Calculated properties

compound & space group & system & theory & remark & enthalpy of formation [eV/atom] & experiment \\
\hline
LiVTe$_2$ & P-3m1 & - & DFT (r2SCAN) & - & -0.48 & - \\
Cs$_4$Pb$_3$F$_{10}$ & I4/mmm & - & DFT (r2SCAN) & - & -2.71 & - \\
VPd3 & I4/mmm & - & DFT (r2SCAN) & - & -0.28 & - \\
U$_5$O$_{12}$Cl & Pmma & - & r²SCAN+U & - & -3.38 & U5O12Cl (orthorhombic): formation enthalpy -5854.4 kJ/mol, or -3.3709 eV/atom (single crystal, 298.15 K, solution calorimetry) \\
VMoIr10 & Imm2 & - & DFT (r2SCAN) & - & -0.25 & - \\
VMo$_2$ & P-3m1 & - & PET-OMat-S (machine-learned potential) & - & -0.11 & - \\
CsY$_5$Ni$_4$Bi$_4$Te$_2$ & P-3m1 & - & r²SCAN+rVV10 & - & -0.96 & - \\
PtCuZn$_2$ & I4/mmm & - & DFT (r2SCAN) & - & -0.40 & - \\
HfZr$_4$O & C2/c & - & DFT (r2SCAN) & - & -1.00 & - \\
LaPd$_4$Ge & Cmmm & - & DFT (r2SCAN) & - & -0.79 & - \\
Ba$_4$TbSbO$_8$ & Cmmm & - & DFT (r2SCAN) & - & -2.90 & - \\
Ca$_9$N & P-3m1 & nonmagnetic calculation & DFT (r2SCAN) & - & -0.23 & - \\
antimony(III) telluride & Fdd2 & - & DFT-PBEsol & - & -0.04 & Sb2Te3 (rhombohedral, R-3m): formation enthalpy -56.5 kJ/mol, or -0.117 eV/atom (298 K) \\
V6RhGa & Pm-3 & - & DFT (r2SCAN) & - & -0.31 & - \\
Cs$_2$TlCl$_4$ & I4/mmm & - & r²SCAN+rVV10 & - & -1.79 & - \\
Eu$_2$Mg(BO$_3$)$_2$ & C2/m & - & DFT (r2SCAN) & - & -3.01 & - \\
WC-type ruthenium monoboride & - & - & DFT-PBEsol & - & -0.36 & - \\
Gd2Cu2Sn & Cmmm & - & DFT (r2SCAN) & - & -0.47 & - \\
ZnScGaSe2STe & P1 & - & DFT (r2SCAN) & - & -1.01 & - \\
NaClO3 & P213 & - & rev-vdW-DF2 & - & -0.76 & formation enthalpy -365.8 kJ/mol (298 K) \\
AgTlGeF$_6$ & P312 & - & r²SCAN+SOC & - & -2.21 & - \\
Zr5In3 & Cmmm & - & rSCAN & doubtful: it includes the strain energy of another functional's geometry & -0.32 & - \\
Mg$_2$IrIn & I-4m2 & - & DFT (r2SCAN) & - & -0.32 & - \\
In4Al3Sb6As & R3m & - & DFT (r2SCAN) & - & -0.24 & - \\